First-principles data

Q: What does RPBE give for tetragonal CdZnMg2O4 [P-4m2]?
A: The unit cell volume is 109.8 Å³, the number of atoms in the cell is 8 and the volume per atom is 13.72 Å³.

Q: What does hybrid DFT (HSE06) give for monoclinic Hf2TeSe [Pc]?
A: The unit cell volume is 170.9 Å³ and the number of formula units Z is 2.

Task: estimate the DFT-LDA result for Mo2Ni2Ge3Si [Pm].
Answer: unit cell volume 114.2 Å³, number of formula units Z 1 and volume per atom 14.27 Å³

Task: estimate the HISS result for orthorhombic AlV2 [Cmcm].
Answer: cell volume V (Z = 4) 162.4 Å³

Task: estimate the DFT (r2SCAN) result for eta-Sn4Au [Ccce].
Answer: conventional cell volume (Z = 4) 510.1 Å³

Task: estimate the PET-OMAD-S (machine-learned potential) result for monoclinic Ga8P7As [Cm].
Answer: conventional cell volume 654.6 Å³ and number of atoms in the cell 32

Task: estimate the RPBE result for 2H-AlP.
Answer: unit-cell volume (Z = 2) 85.34 Å³

Task: estimate the optB88-vdW result for orthorhombic YSc2N3 [Immm].
Answer: unit cell volume (Z = 2) 150.7 Å³

Task: estimate the hybrid DFT (HSE06) result for Mg6NiO8 [Fm-3m].
Answer: volume of the unit cell (Z = 4) 576.0 Å³ and volume per atom 9.600 Å³

Q: What does hybrid DFT (HSE06) give for Ga7Ti8IrO28 [P1]?
A: The cell volume is 550.0 Å³, the number of formula units Z is 1 and the volume per atom is 12.50 Å³.

Q: What does N12 give for orthorhombic Nb2MgO5 [Cmcm]?
A: The unit cell volume (32 atoms) is 389.0 Å³.

Q: What does DFT (r2SCAN) give for LaGaGe [I41md]?
A: The unit cell volume is 281.2 Å³ and the number of atoms in the cell is 12.

Q: What does r2SCAN+rVV10 give for Y6NiBi2 [P-62m]?
A: The unit cell volume is 249.0 Å³, the number of formula units Z is 1 and the volume per atom is 27.67 Å³.

Task: estimate the DFT (PBEsol) result for monoclinic VTiO4 [Pc].
Answer: unit cell volume 120.4 Å³ and number of formula units Z 2

Task: estimate the DFT (r2SCAN) result for orthorhombic W5SrSi3 [Pmm2].
Answer: volume of the unit cell (Z = 8) 1284 Å³ and volume per atom 17.84 Å³

Q: What does DFT (r2SCAN) give for Sc4AlB6 [Cmmm]?
A: The cell volume (22 atoms) is 255.0 Å³.

Task: estimate the SevenNet-0 (machine-learned potential) result for monoclinic HfGe2Si3N8 [C2].
Answer: unit cell volume 312.6 Å³ and number of atoms in the cell 28

Task: estimate the DFT (PBE) result for rock-salt SrTe [Fm-3m].
Answer: unit cell volume (8 atoms) 303.3 Å³

Q: What does DFT (PBEsol) give for monoclinic Ag4C4N4Te3S [Pm]?
A: The cell volume is 383.7 Å³ and the number of atoms in the cell is 16.

Task: estimate the DFT (r2SCAN) result for orthorhombic Al2CoPd6 [Fmmm] (remark: not the ground state).
Answer: cell volume (Z = 4) 511.5 Å³

Task: estimate the LAK result for orthorhombic CsSCN [Pnma].
Answer: cell volume 418.2 Å³ and number of atoms in the cell 16

Task: estimate the WC result for TaCoCuAl [Pmm2].
Answer: cell volume 54.06 Å³ and number of atoms in the cell 4

Task: estimate the DFT (r2SCAN) result for CdZn5Se2Te4 [P3m1].
Answer: unit cell volume 331.5 Å³, number of formula units Z 1 and volume per atom 27.62 Å³

Task: estimate the MACE-MPA-0 (machine-learned potential) result for PbCdHg2Se4 [I-42m].
Answer: volume of the conventional unit cell 534.3 Å³, number of atoms in the cell 16 and volume per atom 33.39 Å³